DFT results

## cubic Sr3Ca2Ge (P4132, no. 213), wavelength: 633, thickness: 10
DFT-r2SCAN results
yellowness b*: 6
chroma C*: 7
share of sunlight that a flat surface absorbs: 41 %
transmittance of daylight through a film 10 nm thick: 48 %
width of the hyperbolic range of photon energy: 0.00 eV
contrast of the reflectance between polarisations at 633 nm: 0 points

## HfNi12Zn3 (Im-3m), wavelength: 633, thickness: 10
DFT-PBEsol results
yellowness b*: 3
chroma C*: 3
share of sunlight that a flat surface absorbs: 35 %
transmittance of daylight through a film 10 nm thick: 19 %
width of the hyperbolic range of photon energy: 0.00 eV
contrast of the reflectance between polarisations at 633 nm: 0 points

## tetragonal MgTiIn2 (P4/mmm, no. 123), wavelength: 633, thickness: 10
DFT-PBEsol results
yellowness b*: 1
chroma C*: 2
share of sunlight that a flat surface absorbs: 46 %
transmittance of daylight through a film 10 nm thick: 22 %
width of the hyperbolic range of photon energy: 0.00 eV
contrast of the reflectance between polarisations at 633 nm: 8 points